DFT results

formula & space group & system & functional & remark & enthalpy of formation [eV/atom] & measured \\
\hline
CaHOBr & P6$_{3}$mc, no. 186 & - & r²SCAN & - & -2.2 & - \\
IrVO$_{5}$ & Pnma, no. 62 & - & r2SCAN+U & - & -1.5 & - \\
Ba$_{2}$HfSe$_{3}$S & Immm, no. 71 & - & r2SCAN+rVV10 & - & -2.1 & - \\
SrTiV$_{2}$O$_{8}$ & P-3m1, no. 164 & - & r²SCAN & - & -3.0 & - \\
La$_{4}$Au$_{3}$Ga & Pmm2, no. 25 & - & r²SCAN & - & -0.8 & - \\
NaBa4Ta3O12 & Im-3m & - & r²SCAN & - & -3.2 & - \\
Cr$_{2}$Ru$_{5}$Rh$_{5}$ & P-4m2, no. 115 & - & rVV10 & doubtful: it includes the strain energy of another functional's geometry & 0.1 & - \\
MnAu3In & P21/m & - & r²SCAN & - & -0.2 & - \\
TiTaRu$_{2}$Ga$_{4}$ & P4mm, no. 99 & - & LAK & doubtful: it includes the strain energy of another functional's geometry & -0.3 & - \\
CsLaZnSe$_{3}$ & Cmcm, no. 63 & - & r2SCAN+rVV10 & - & -1.7 & - \\
BaSr$_{2}$Sb$_{2}$ & P-3m1, no. 164 & - & GGA-PBEsol & - & -1.0 & - \\
Mg$_{7}$Cd & P-6m2, no. 187 & - & MACE-MPA-0 (machine-learned potential) & - & 0.0 & - \\
Cs$_{2}$SbF$_{8}$ & C2/m, no. 12 & - & r²SCAN & - & -2.6 & - \\
Ga$_{2}$SnSi$_{3}$O$_{11}$ & P1, no. 1 & - & optB88-vdW & doubtful: it includes the strain energy of another functional's geometry & -2.4 & - \\
Zr9TiIn2 & P4/mmm & - & r²SCAN & - & -0.2 & - \\
CaTiVCoCu & P-3m1 & - & r²SCAN & - & -0.1 & - \\
BaWCu$_{2}$ & Pmma, no. 51 & - & r²SCAN & - & 0.1 & - \\
In$_{3}$Sn$_{2}$ & Immm, no. 71 & - & r²SCAN & - & 0.1 & - \\
MgHgO2 & C2/c & - & AM05 & - & -1.5 & - \\
Sb2(SO4)3 & P21/c & - & r²SCAN & - & -1.4 & formation enthalpy -575 kcal/mol (298 K) \\
CrI$_{2}$Cl & C2/m, no. 12 & - & r2SCAN+U+rVV10 & - & -0.8 & - \\
Au$_{5}$AgSi & P4/mmm, no. 123 & - & r²SCAN & - & 0.0 & - \\
AuB4 & R-3m & - & optB88-vdW & doubtful: it includes the strain energy of another functional's geometry & 0.6 & - \\
Hf$_{2}$Ta$_{2}$WRu & P4/mmm, no. 123 & 1/1 SL & r²SCAN & - & -0.3 & - \\
HfTi$_{2}$ & P-6m2, no. 187 & - & SCAN & - & 0.1 & - \\
Cr2B & Fddd & - & GGA-PBEsol & - & -0.4 & - \\
Pb$_{4}$S$_{2}$SeTe & R3m, no. 160 & - & GGA-PBEsol & - & -0.5 & - \\
Fr$_{2}$GdAgCl$_{6}$ & Fm-3m, no. 225 & - & r2SCAN+rVV10 & - & -2.2 & - \\
Th4Ge3N2 & C2/m & - & r²SCAN & - & -1.2 & - \\
TiNbS$_{4}$ & P6$_{3}$/mmc, no. 194 & - & r2SCAN+rVV10 & - & -1.4 & - \\
dinickel silicide & Pnma, no. 62 & - & PET-OMATPES (a learned potential that was trained on r2SCAN), at its own relaxed structure and not DFT's & - & -0.5 & formation enthalpy -33.6 kcal/mol (298 K) \\
Zr$_{4}$InB$_{2}$S & P-6m2, no. 187 & - & DFT-LDA & - & -0.9 & - \\